First-principles data

Calculations on NaCl-type BaTe (biaxial ε_∥ = +2%, (110) plane) with PBEsol yield a crystallographic density D_x of 5.116 g/cm^3, an average distance from each atom to its closest neighbor of 3.484 angstrom, a shortest Te nearest-neighbour distance of 3.484 angstrom, a distance from tellurium to the furthest atom in its first coordination sphere of 3.544 angstrom and an out-of-plane strain ε_⊥ for the (110) orientation of -1.482 %. Experiment gives unstrained BaTe (Fm-3m) a density of 5.13 g/cm³ (298 K).

With r2SCAN, we obtain for W3SiP2 (No. 38) (wavelength: 633, thickness: 10) a C* (CIE L*C*h) of 6, a solar absorptance α_s (flat surface) of 50 %, a daylight transmittance at a film thickness of 10 nm of 30 %, a photon-energy span of the hyperbolic band of 0.00 eV and a difference in reflectivity between polarization directions at a wavelength of 633 nm of 9 points.

With SevenNet-0 (machine-learned potential), we obtain for ScAl2N3 (No. 119) (uniaxial strain ε = -1.5% along [110]) an energy relative to the unstrained structure of 0.923 meV per atom and a uniaxial stress σ (positive in tension) of -1.596 GPa.

Calculations on CrOsO4 (Cmmm) with r2SCAN yield a maximum on-site magnetic moment of 2.27 μB, a saturation magnetic polarisation J_s of 0.00 T, a Fermi-level spin polarization magnitude of 0.0 % and an energy change from FM to the most stable non-FM ordering of -51 meV per magnetic atom.